Calculated properties

r2SCAN+rVV10 run on orthorhombic Si2N2O(100) on an α-Al(111) substrate (remark: an idealized interface; this method failed its lab check) finished: inverse interface capacitance (electronic response only) = -2.2 m²/F, ΔEOT (frozen ions) = -0.7 Å
r2SCAN+rVV10 run on Pnma SrHfO3(010) on Im-3m Fe(100) (remark: an idealized interface; this method failed its lab check) finished: inverse interface capacitance (electronic response only) = -2.8 m²/F, ΔEOT (frozen ions) = -1.0 Å